Computed values

O vacancy in Y6WO12 (R-3) (site 18f at 0.03 0.22 0.4, in the growth that favours it most) was studied in r²SCAN with HSE06 band edges (remark: further charges may be stable), where its formation energy with the Fermi level at midgap equals -0.15 eV.

Within r²SCAN with HSE06 band edges, Si on Al's site in CuPt-ordered GaAlAs2 (R3m) (in the growth that favours it most) is found to have an E_f(q = +1, EF = E_VBM) of -0.53 eV, an E_f(q = 0, EF = E_VBM) of 1.18 eV and an E_f(q = -1, EF = E_VBM) of 3.37 eV.

Pd2AgAu3 (Fddd) was studied in r²SCAN, where its Vzz at the Ag nucleus equals -0.48 ×10²¹ V/m² and its quadrupole asymmetry parameter for silver equals 0.55.

Within r²SCAN, HfTiPd4 (C2/m) is found to have a mean Hf Bader volume of 12.7 Å³, a mean Ti Bader volume of 9.8 Å³ and a mean Pd Bader volume of 18.4 Å³.

Within RPA+ on r²SCAN's orbitals, a neutral F vacancy in YOF (rhombohedral, neutral, unpaired electrons: 1) (remark: not checked against measurements) is found to have a formation energy relative to ½ F2(g) of 6.81 eV.

A Cd dopant on a Cu site in Hf3Co2Cu (P4/mmm) (1 out of 4) was studied in r²SCAN+rVV10 (remark: doubtful: it includes the strain energy of another functional's geometry), where its substitution energy equals -1.68 eV.

Mn4(PO4)3 (Cc) was studied in r²SCAN+U, where its C44 equals 34.2 GPa, its C55 equals 35.6 GPa, its C66 equals 23.5 GPa, its C15 equals 0.6 GPa, its C25 equals -12.1 GPa and its C35 equals -0.5 GPa.

Within r²SCAN, Ti5Mn2Pd3(10-14) surface (R-3m) is found to have a workfunction of 3.65 eV.

HfNbN2 (P63/mmc) was studied in r²SCAN, where its modulus of elasticity in shear equals 139 GPa and its Young's modulus equals 360 GPa.

Within r²SCAN shifted to the HSE06 gap, Sr(BF4)F (C2/c) is found to have a n (E ∥ b, λ = 589 nm) of 1.30, a principal refractive index at 589 nm (axis inclined 29° to c) of 1.30 and a n (λ = 589 nm, E at 57° to a) of 1.32.

Within r²SCAN, Sr3Au2Zn3 (Cmcm) is found to have a nearest-neighbour Zn–Zn distance of 2.55 Å, a minimum Au–Zn interatomic distance of 2.63 Å, a minimum Sr–Zn interatomic distance of 3.26 Å and a minimum Sr–Au interatomic distance of 3.27 Å.

Within r²SCAN+rVV10, a Bi4Se3(0001) (R-3m)/cadmium tin arsenide (110) (I-42d) junction (remark: this method failed a lab check: work of separation) is found to have an interfacial work of separation of 0.354 J m-2.

Within r²SCAN+SOC, Mg6Pd2Zn (P-3m1) (remark: doubtful: it includes the strain energy of another functional's geometry) is found to have an enthalpy of formation of -0.35 eV per atom.

Within HSE06 + spin-orbit coupling, a Ga0.1875Al0.8125As/aluminum arsenide heterostructure, strained to GaAs (001) is found to have an Ec(AlAs) - Ec(Al0.8125Ga0.1875As) of -0.108 eV, an Ev(Al0.8125Ga0.1875As) - Ev(AlAs) of 0.112 eV, a calculated band gap of Ga0.1875Al0.8125As of 1.967 eV and a calculated band gap of AlAs of 1.971 eV.

CaAgP3O9 (P-1) was studied in r²SCAN, where its mean net atomic charge of Ag from Bader analysis equals 0.75 e, its mean net atomic charge of Ca from Bader analysis equals 1.69 e, its mean net atomic charge of P from Bader analysis equals 3.87 e and its mean net atomic charge of O from Bader analysis equals -1.56 e.

Ta5WMn4 (P4/mmm) was studied in r²SCAN, where its enthalpy of formation equals -0.09 eV per atom.

Within r²SCAN+rVV10 with HSE06 band edges, Sn on Sb's site in Ba4TiSb4 (P42/nmc) (in the growth that favours it most) is found to have a formation energy with the Fermi level at midgap of 1.38 eV.

An O dopant on a P site in Sr5P8 (C2/m) (Wyckoff 4i, x = 0.29, y = 0, z = 0.74, growth conditions giving the defect its lowest formation energy) was studied in r²SCAN+rVV10 with HSE06 band edges, where its E_f(q = +1, EF = E_VBM) equals 0.44 eV, its E_f(q = 0, EF = E_VBM) equals 2.11 eV and its E_f(q = -1, EF = E_VBM) equals 2.85 eV.

A Sr vacancy in Sr3Al3Ge2SbO14 (P321) was studied in r²SCAN with HSE06 band edges (remark: further charges may be stable), where its emission linewidth at room temperature for electron capture by the -1 charge state equals 0.79 eV.

Within HSE06, TlNdSe2 (R-3m) is found to have a Sc (undoped, 900 K) of 925 μV K⁻¹.

Ti5InAl4 (P4/mmm) was studied in r²SCAN, where its C_abs/V of a small sphere in water (400–700 nm) equals 17 μm²/μm³ and its C_abs/V of a small sphere in water (700–1350 nm) equals 6.9 μm²/μm³.

Within HSE06, AcAgCr2O8 (P-3m1) is found to have a calculated band gap of 3.07 eV.

Within PET-MAD-S 1.6 (machine-learned potential), MgHg3Se4 (C2/m) is found to have a volume per atom of 24.8 Å³/atom.

Within r²SCAN-L, Ta2Ni2Sn (Cmmm) is found to have a DOS within ~0.2 eV of EF of 0.672 states/eV per atom.

Within r²SCAN, TbS (Fm-3m) is found to have a mean force-constant self-term for Tb of 107 N/m and a mean force-constant self-term for S of 144 N/m.

Within HSE06, AgTl5 (I4/mcm) is found to have a calculated band gap of 0.00 eV.

Within r²SCAN, Ca3Au4In (R-3m) is found to have a partial DOS of Ca 3d states at EF per eV and Ca atom of 0.39, a partial DOS of Au 5d states at EF per eV and Au atom of 0.045, a partial DOS of In 5s states at EF per eV and In atom of 0.037 and a partial DOS of In 5p states at EF per eV and In atom of 0.77.

a Pd3Te2(010) (Cmcm)/zirconia(100) (P42/nmc) junction, fit 2 was studied in r²SCAN+rVV10 (remark: this method failed a lab check: work of separation), where its interfacial work of separation equals 0.880 J m-2.

Within r²SCAN with HSE06 band edges, a Be vacancy in BeGeP2 (I-42d) (at the defect's most favorable μ limit) (remark: further charges may be stable) is found to have a formation energy with the Fermi level at midgap of 2.13 eV.

Within a photodiode's simulation (drift-diffusion from r²SCAN and HSE06, with an input set by hand), baddeleyite-type ScOF (wavelength: 193, thickness: 2000, diameter: 50, bias: 3, gap: HSE06, bands: semilocal, electron mobility: 2, hole mobility: 1.5) (remark: with an input set by hand) is found to have a quantum efficiency η at λ = 193 nm of 0.00 % and an efficiency-bandwidth product of 0.00 GHz.

Al9Si2O16(BO3) (Cm) was studied in r²SCAN (remark: signs depend on the cell's orientation), where its piezoelectric polarisation per unit strain, e11 equals -0.53 C/m2, its piezoelectric polarisation per unit strain, e12 equals 0.19 C/m2, its piezoelectric polarisation per unit strain, e13 equals -0.12 C/m2, its piezoelectric polarisation per unit strain, e15 equals -0.25 C/m2, its piezoelectric polarisation per unit strain, e24 equals -0.06 C/m2 and its piezoelectric polarisation per unit strain, e26 equals -0.02 C/m2.

Ce2H2ICl3 (P3m1) was studied in r²SCAN+rVV10, where its bulk elastic modulus equals 27 GPa.